cubic barium titanate in Pm-3m, #221 by GGA-PBEsol -> energy relative to the Amm2 phase 4.00 meV atom⁻¹